At the HSE06 + SOC level, conduction-band electrons in half-Heusler HfPdSn shows a highest power factor over relaxation time (300 K) of 13 ×10¹⁰ W/(m K² s), a highest power factor over relaxation time (600 K) of 34 ×10¹⁰ W/(m K² s) and a highest power factor over relaxation time (900 K) of 60 ×10¹⁰ W/(m K² s).

At the r2SCAN + SOC level, conduction-band electrons in AgCuZrTe3 [C2/m, No. 12] (remark: The undoped crystal's own electrons and holes change the coefficient by 10 μV/K or more up to 10¹⁸ per cm³ at 300 K, up to 10¹⁹ at 600 K and up to 10²⁰ at 900 K, and the second set's often at heavier doping and lower temperature too. Those values, of which some even have their sign reversed, hang on the gap, and on giving electrons and holes the same relaxation time. r2SCAN usually makes a gap too narrow. HSE06 gives these bands a gap of 0.54 eV) shows a highest power factor over relaxation time (300 K) of 13 ×10¹⁰ W/(m K² s), a highest power factor over relaxation time (600 K) of 20 ×10¹⁰ W/(m K² s) and a highest power factor over relaxation time (900 K) of 25 ×10¹⁰ W/(m K² s).

At the r2SCAN + SOC level, p-type transport in AgMg2AlS4 [I-42m, No. 121] shows a highest power factor over relaxation time (300 K) of 18 ×10¹⁰ W/(m K² s), a highest power factor over relaxation time (600 K) of 28 ×10¹⁰ W/(m K² s) and a highest power factor over relaxation time (900 K) of 32 ×10¹⁰ W/(m K² s).

At the r2SCAN + SOC level, holes in MgPSe2S [C2/m] shows a highest power factor over relaxation time (300 K) of 11 ×10¹⁰ W/(m K² s), a highest power factor over relaxation time (600 K) of 21 ×10¹⁰ W/(m K² s) and a highest power factor over relaxation time (900 K) of 27 ×10¹⁰ W/(m K² s).

At the r2SCAN + SOC level, electrons in CdCN2 [R-3m] shows a highest power factor over relaxation time (300 K) of 13 ×10¹⁰ W/(m K² s), a highest power factor over relaxation time (600 K) of 39 ×10¹⁰ W/(m K² s) and a highest power factor over relaxation time (900 K) of 71 ×10¹⁰ W/(m K² s).

According to r2SCAN + SOC, electrons in Cu2CdGeTe2S2 [Fmm2] (remark: The undoped crystal's own electrons and holes change the coefficient by 10 μV/K or more up to 10¹⁹ per cm³ at 600 K and up to 10¹⁹ at 900 K, and the second set's often at heavier doping and lower temperature too. Those values hang on the gap, and on giving electrons and holes the same relaxation time. r2SCAN usually makes a gap too narrow. HSE06 gives these bands a gap of 0.72 eV) has a highest power factor over relaxation time (300 K) of 3.2 ×10¹⁰ W/(m K² s), a highest power factor over relaxation time (600 K) of 9.2 ×10¹⁰ W/(m K² s) and a highest power factor over relaxation time (900 K) of 18 ×10¹⁰ W/(m K² s).

According to r2SCAN + SOC, conduction-band electrons in K2CuAs [Cmcm, No. 63] has a highest power factor over relaxation time (300 K) of 5.3 ×10¹⁰ W/(m K² s), a highest power factor over relaxation time (600 K) of 17 ×10¹⁰ W/(m K² s) and a highest power factor over relaxation time (900 K) of 33 ×10¹⁰ W/(m K² s).

At the HSE06 + SOC level, p-type transport in Zr3Sn2S8 [C2/m, No. 12] shows a highest power factor over relaxation time (with a coefficient of at least 100 microvolt per K, 300 K) of 7.6 ×10¹⁰ W/(m K² s).

According to r2SCAN + SOC, holes in SbAsTe3 [C2/m] (remark: The undoped crystal's own electrons and holes change the coefficient by 10 μV/K or more up to 10¹⁸ per cm³ at 300 K, up to 10¹⁹ at 600 K and up to 10²⁰ at 900 K, and the second set's often at heavier doping and lower temperature too. Those values, of which some even have their sign reversed, hang on the gap, and on giving electrons and holes the same relaxation time. r2SCAN usually makes a gap too narrow. HSE06 gives these bands a gap of 0.35 eV) has a highest power factor over relaxation time (300 K) of 15 ×10¹⁰ W/(m K² s), a highest power factor over relaxation time (600 K) of 37 ×10¹⁰ W/(m K² s) and a highest power factor over relaxation time (900 K) of 57 ×10¹⁰ W/(m K² s).

According to r2SCAN + SOC, conduction-band electrons in Ca4MgS5 [Immm, No. 71] has a highest power factor over relaxation time (300 K) of 10 ×10¹⁰ W/(m K² s), a highest power factor over relaxation time (600 K) of 28 ×10¹⁰ W/(m K² s) and a highest power factor over relaxation time (900 K) of 49 ×10¹⁰ W/(m K² s).

According to r2SCAN + SOC, p-type transport in AgCd2GaSe4 [I-42m, No. 121] (remark: The undoped crystal's own electrons and holes change the coefficient by 10 μV/K or more up to 10¹⁸ per cm³ at 900 K, and the second set's often at heavier doping and lower temperature too. Those values hang on the gap, and on giving electrons and holes the same relaxation time. r2SCAN usually makes a gap too narrow. HSE06 gives these bands a gap of 1.39 eV) has a highest power factor over relaxation time (with a coefficient of at least 100 microvolt per K, 300 K) of 8.1 ×10¹⁰ W/(m K² s).

According to r2SCAN + SOC, conduction-band electrons in InBi (indium monobismuthide) [P4/nmm, No. 129] (remark: The undoped crystal's own electrons and holes change the coefficient by 10 μV/K or more up to 10²⁰ per cm³ at 300 K, up to 10²¹ at 600 K and up to 10²¹ at 900 K, and the second set's often at heavier doping and lower temperature too. Those values, of which some even have their sign reversed, hang on the overlap, and on giving electrons and holes the same relaxation time. r2SCAN can close a real gap. HSE06 gives these bands no gap) has a highest power factor over relaxation time (300 K) of 9.8 ×10¹⁰ W/(m K² s), a highest power factor over relaxation time (600 K) of 29 ×10¹⁰ W/(m K² s) and a highest power factor over relaxation time (900 K) of 36 ×10¹⁰ W/(m K² s).

According to r2SCAN + SOC, p-type transport in alpha-PbO2-type germanium(IV) oxide has a highest power factor over relaxation time (300 K) of 18 ×10¹⁰ W/(m K² s), a highest power factor over relaxation time (600 K) of 46 ×10¹⁰ W/(m K² s) and a highest power factor over relaxation time (900 K) of 57 ×10¹⁰ W/(m K² s).

At the HSE06 + SOC level, p-type transport in antifluorite dirubidium sulfide shows a highest power factor over relaxation time (300 K) of 30 ×10¹⁰ W/(m K² s), a highest power factor over relaxation time (600 K) of 37 ×10¹⁰ W/(m K² s) and a highest power factor over relaxation time (900 K) of 36 ×10¹⁰ W/(m K² s).

According to r2SCAN + SOC, p-type transport in Mg2ScO2(BO3) [Pbam, No. 55] has a highest power factor over relaxation time (300 K) of 10 ×10¹⁰ W/(m K² s), a highest power factor over relaxation time (600 K) of 17 ×10¹⁰ W/(m K² s) and a highest power factor over relaxation time (900 K) of 22 ×10¹⁰ W/(m K² s).

According to r2SCAN + SOC, electrons in Ba2InNbO6 [Fm-3m] has a highest power factor over relaxation time (300 K) of 25 ×10¹⁰ W/(m K² s), a highest power factor over relaxation time (600 K) of 38 ×10¹⁰ W/(m K² s) and a highest power factor over relaxation time (900 K) of 42 ×10¹⁰ W/(m K² s).

At the HSE06 + SOC level, electrons in Sr2O(CN2) [R-3m] shows a highest power factor over relaxation time (300 K) of 17 ×10¹⁰ W/(m K² s), a highest power factor over relaxation time (600 K) of 46 ×10¹⁰ W/(m K² s) and a highest power factor over relaxation time (900 K) of 78 ×10¹⁰ W/(m K² s).

According to r2SCAN + SOC, p-type transport in Ag2InGaS4 [I-4, No. 82] (remark: The undoped crystal's own electrons and holes change the coefficient by 10 μV/K or more up to 10¹⁸ per cm³ at 900 K, and the second set's often at heavier doping and lower temperature too. Those values hang on the gap, and on giving electrons and holes the same relaxation time. r2SCAN usually makes a gap too narrow. HSE06 gives these bands a gap of 1.83 eV) has a highest power factor over relaxation time (300 K) of 13 ×10¹⁰ W/(m K² s), a highest power factor over relaxation time (600 K) of 33 ×10¹⁰ W/(m K² s) and a highest power factor over relaxation time (900 K) of 46 ×10¹⁰ W/(m K² s).

At the HSE06 + SOC level, electrons in Ag2HgGeTeSe3 [Cm] shows a highest power factor over relaxation time (300 K) of 0.94 ×10¹⁰ W/(m K² s), a highest power factor over relaxation time (600 K) of 4.5 ×10¹⁰ W/(m K² s) and a highest power factor over relaxation time (900 K) of 12 ×10¹⁰ W/(m K² s).

According to r2SCAN + SOC, conduction-band electrons in RbCdAuS2 [Pcca, No. 54] has a highest power factor over relaxation time (300 K) of 4.7 ×10¹⁰ W/(m K² s), a highest power factor over relaxation time (600 K) of 14 ×10¹⁰ W/(m K² s) and a highest power factor over relaxation time (900 K) of 25 ×10¹⁰ W/(m K² s).

At the r2SCAN + SOC level, p-type transport in MgAl2Se4 [R-3m, No. 166] shows a highest power factor over relaxation time (300 K) of 3.9 ×10¹⁰ W/(m K² s), a highest power factor over relaxation time (600 K) of 15 ×10¹⁰ W/(m K² s) and a highest power factor over relaxation time (900 K) of 29 ×10¹⁰ W/(m K² s).

According to r2SCAN + SOC, holes in Ba2MgH6 [P-3m1] has a highest power factor over relaxation time (300 K) of 25 ×10¹⁰ W/(m K² s), a highest power factor over relaxation time (600 K) of 48 ×10¹⁰ W/(m K² s) and a highest power factor over relaxation time (900 K) of 67 ×10¹⁰ W/(m K² s).

According to HSE06 + SOC, conduction-band electrons in Pb9TiO11 [P4, No. 75] has a highest power factor over relaxation time (with a coefficient of at least 100 microvolt per K, 300 K) of 4.8 ×10¹⁰ W/(m K² s).

According to HSE06 + SOC, conduction-band electrons in BaPdO3 [P63mc, No. 186] has a highest power factor over relaxation time (300 K) of 19 ×10¹⁰ W/(m K² s), a highest power factor over relaxation time (600 K) of 30 ×10¹⁰ W/(m K² s) and a highest power factor over relaxation time (900 K) of 34 ×10¹⁰ W/(m K² s).